Task: estimate the r²SCAN result for monoclinic SrSi7N10 (#7).
Answer: energy above the convex hull 16 meV/atom, energy of cohesion 5.89 eV atom⁻¹ and calculated density 3.32 g/cm³

Task: estimate the r2SCAN+rVV10 result for rhombohedral Tb7RhBr12 (#148) (remark: 4f levels left out).
Answer: energy above the convex hull 7 meV/atom and calculated density 5.84 g/cm³

Q: What does r2SCAN+rVV10 give for triclinic Rb2AgPS4 (#2)?
A: The energy above the convex hull is 0.0 meV/atom, the energy of cohesion is 3.48 eV atom⁻¹ and the calculated density is 3.41 g/cm³.

Q: What does r²SCAN give for monoclinic BiMgO2F (#11)?
A: The energy above the convex hull is 37 meV/atom, the energy of cohesion is 4.46 eV atom⁻¹, the calculated density is 6.42 g/cm³ and the formation energy per atom including spin-orbit coupling is -2.265 eV atom⁻¹.

Task: estimate the r2SCAN+U result for triclinic V4O3F9 (#1).
Answer: energy above the convex hull 3 meV/atom and calculated density 3.50 g/cm³

Experiment gives Sb2Se3 (Pnma) a cohesive energy of 2.82 eV per atom (heats of formation), a density of 5.81 g/cm³ (300 K) and a formation enthalpy of -127.6 kJ/mol (orthorhombic, 298 K).
Q: What does r2SCAN+rVV10 give for antimonselite (antimony selenide)?
A: The energy above the convex hull is 68 meV/atom, the energy of cohesion is 2.96 eV atom⁻¹, the calculated density is 5.35 g/cm³ and the formation energy per atom including spin-orbit coupling is -0.215 eV atom⁻¹.

Task: estimate the r2SCAN+rVV10 result for KSrNbSe4 (P21/m).
Answer: energy above the convex hull 21 meV/atom, energy of cohesion 4.38 eV atom⁻¹ and calculated density 4.10 g/cm³

Task: estimate the r2SCAN+rVV10 result for tetragonal MnZn4Po5 (#82).
Answer: energy above the convex hull 14 meV/atom, energy of cohesion 2.50 eV atom⁻¹, calculated density 7.14 g/cm³ and formation energy per atom including spin-orbit coupling -0.159 eV atom⁻¹

Task: estimate the r2SCAN+rVV10 result for orthorhombic Rb2VAs2 (#72).
Answer: energy above the convex hull 0.0 meV/atom, energy of cohesion 3.19 eV atom⁻¹ and calculated density 3.86 g/cm³

Task: estimate the r2SCAN+rVV10 result for tetragonal TlInGa2I8 (#119).
Answer: energy above the convex hull 49 meV/atom, energy of cohesion 2.45 eV atom⁻¹, calculated density 4.60 g/cm³ and formation energy per atom including spin-orbit coupling -0.530 eV atom⁻¹

Task: estimate the r²SCAN result for tetragonal Al2CS (#115).
Answer: energy above the convex hull 48 meV/atom, energy of cohesion 5.11 eV atom⁻¹ and calculated density 2.68 g/cm³

Q: What does r2SCAN+rVV10 give for orthorhombic Fr2B2S5 (#63)?
A: The energy above the convex hull is 30 meV/atom, the calculated density is 3.75 g/cm³ and the formation energy per atom including spin-orbit coupling is -0.895 eV atom⁻¹.